{"compound": "monoclinic strontium cerium copper oxide SrCeCu2O4", "space_group": "C2/m, no. 12", "system": "temperature: 300, grain: 50", "method": "HSE06", "lattice thermal cond. κ_latt ∥ c (T = 300 K, HSE06, Boltzmann eq.) [W/(m·K)]": 8.50, "fraction of bulk lattice thermal conductivity retained at a grain size of 50 nm at 300 K (HSE06) [%]": 39}
{"compound": "Y3ScO6", "space_group": "R-3", "system": "temperature: 300", "method": "HSE06", "lattice thermal cond. κ_latt ∥ c (T = 300 K, HSE06, Boltzmann eq.) [W/(m·K)]": 11.42}
{"compound": "hexagonal YHSe", "space_group": "P-6m2, no. 187", "system": "temperature: 300, grain: 20", "method": "HSE06", "lattice thermal cond. κ_latt ∥ c (T = 300 K, HSE06, Boltzmann eq.) [W/(m·K)]": 29.82}
{"compound": "WMoS4", "space_group": "P-6m2", "system": "temperature: 300", "method": "HSE06+D3", "lattice thermal cond. κ_latt ∥ c (T = 300 K, HSE06, Boltzmann eq.) [W/(m·K)]": 4.19}